[PET-OMat-S+D3(BJ) (machine-learned potential)] zinc-blende cadmium monoxide: volume of the unit cell (8 atoms) = 133.7 Å³
[EAM (force field)] Pd2Co3Pt2Ni in I-4m2, #119: unit cell volume (16 atoms) = 206.6 Å³
[DFT (PBEsol)] Hf3Au4 in I4/mmm, #139: unit cell volume (14 atoms) = 258.4 Å³, volume per atom = 18.46 Å³
[r²SCAN+U] MnBO3 in P21/m, #11: unit cell volume (10 atoms) = 94.90 Å³
[DFT (PBEsol)] TaZrNb2W2 in Pmma, #51: volume of the unit cell (12 atoms) = 218.8 Å³
[DFT (PBEsol)] InAl3As4 in Pm: conventional cell volume = 192.9 Å³, number of formula units Z = 1
[DFT (PBEsol)] CaPdGa2Pb in I4mm, #107: cell volume V (Z = 2) = 216.1 Å³, volume per atom = 21.61 Å³
[DFT (PBEsol)] Ni2GeSi in Pmc21: unit cell volume (8 atoms) = 99.80 Å³, volume per atom = 12.47 Å³